Calculated properties

- PdWF8 [Cmcm]: r2SCAN+U+rVV10 magnetic moment 0.00 μB per formula unit
- Zn4Ga intermetallic [P-3m1, #164]: r2SCAN magnetic moment 0.00 μB per formula unit
- K3AuSn4 intermetallic [Pmmn, #59]: r2SCAN magnetic moment 0.00 μB per formula unit
- barium zirconium oxide Ba6ZrO8 [Fm-3m, #225]: r2SCAN magnetic moment 0.00 μB per formula unit